First-principles data

* GeSi₂ in C2/c, monoclinic: PET-MAD-S 1.6 (machine-learned potential) volume of the conventional unit cell (24 atoms) 503.4 Å³
* In7PAs6 in R3: r2SCAN+D3(BJ) volume of the conventional unit cell (hexagonal axes, 42 atoms) 1162 Å³
* scheelite gadolinium chromate(V): r2SCAN+U volume of the conventional unit cell (Z = 4) 290.6 Å³
* BaCdF₄ in Cmc2₁, orthorhombic: WC (remark: doubtful: this method may have relaxed the cell to another structure than the given one) volume of the conventional unit cell 386.6 Å³, number of atoms in the cell 24
* diindium monoxide in Pn3̄m, cubic: PBE volume of the conventional unit cell 136.0 Å³, number of atoms in the cell 6
* tin monophosphide in I4mm, tetragonal: OFR2 volume of the conventional unit cell 87.84 Å³, number of atoms in the cell 4
* TaPtSe₂Te₂ in Pm, monoclinic: r2SCAN+D3(BJ) volume of the conventional unit cell (6 atoms) 148.2 Å³
* lithium tetrathiophosphate in P4̄3m, cubic: r2SCAN volume of the conventional unit cell (8 atoms) 156.6 Å³, volume per atom 19.57 Å³
* CdSbTe2Cl in C2/m: r2SCAN+D3(BJ)-ATM volume of the conventional unit cell 621.9 Å³, number of formula units Z 4, volume per atom 31.10 Å³
* MoCu₂Al in F4̄3m, cubic: LAK (remark: doubtful) volume of the conventional unit cell (Z = 4) 226.6 Å³, volume per atom 14.17 Å³
* Tl₂AgPdF₆ in I4/m, tetragonal: r2SCAN volume of the conventional unit cell 325.8 Å³, number of atoms in the cell 20, volume per atom 16.29 Å³
* Li₁₅TlTa₁₆O₄₈ in P1̄, triclinic: r2SCANh volume of the conventional unit cell (Z = 1) 917.6 Å³, volume per atom 11.47 Å³
* Ga₂NAs in C2/m, monoclinic: PBEsol volume of the conventional unit cell 267.1 Å³, number of formula units Z 4
* La2GeSi2 in Cmcm: r2SCAN volume of the conventional unit cell 477.8 Å³, number of atoms in the cell 20
* Zr₃TiO in Pm3̄m, cubic: N12 volume of the conventional unit cell (Z = 1) 87.24 Å³, volume per atom 17.45 Å³
* ordered ScSe₀.₈S₀.₂ in Immm, orthorhombic: r2SCAN volume of the conventional unit cell (20 atoms) 396.4 Å³
* Rh2In3 in P-3m1: r2SCAN volume of the conventional unit cell 95.82 Å³, number of atoms in the cell 5
* AlInGa₄N₆ in Cm, monoclinic: PBE volume of the conventional unit cell (24 atoms) 293.0 Å³
* W3Ge2Si4 in C2/m: LDA volume of the conventional unit cell 245.7 Å³, number of formula units Z 2
* LiAl₂O₄H in R3̄m, rhombohedral: r2SCAN volume of the conventional unit cell (hexagonal axes, Z = 3) 189.8 Å³, volume per atom 7.910 Å³
* Y₂MnPd₃Si₄ in P4̄m2, tetragonal: r2SCAN volume of the conventional unit cell (10 atoms) 169.7 Å³
* UCu2Si2 in I4/mmm: MACE-MPA-0 (machine-learned potential) volume of the conventional unit cell 157.7 Å³, number of atoms in the cell 10
* CaMg₂Bi₂ in P3̄m1, trigonal: vdW-DF-cx volume of the conventional unit cell 148.3 Å³, number of atoms in the cell 5
* B₂NSb in P6̄m2, hexagonal: LDA volume of the conventional unit cell 58.75 Å³, number of atoms in the cell 4